Calculated properties

When ThTeS in R3m is calculated with HSE06+D3, the unit cell volume (hexagonal axes) is 270.9 Å³ and the number of formula units Z is 3.
We ran PBEsol on NaGaSTe in R3m and found that its unit cell volume (hexagonal axes) is 354.3 Å³ and its number of formula units Z is 3.
When Cs₂OsO₄ in I4̄2m is calculated with HSE06, the conventional cell volume is 414.2 Å³ and the number of atoms in the cell is 14.
When Cs₂LiInCl₆ in Fm3̄m is calculated with PBEsol, the volume of the unit cell (Z = 4) is 1068 Å³.
When SrFe2S4 in I4/m is calculated with HSE06, the volume of the unit cell (Z = 2) is 333.2 Å³.
When InGaAlP₃ in P3m1 is calculated with PBEsol+D3, the unit cell volume (Z = 2) is 261.0 Å³.
We ran MACE-MPA-0 (machine-learned potential) on Y₅Ge₄ in C2/m and found that its unit cell volume is 432.7 Å³ and its number of atoms in the cell is 18.
When HgCdP₄ in P2₁/c is calculated with r2SCAN+rVV10, the unit cell volume is 552.2 Å³ and the number of atoms in the cell is 24.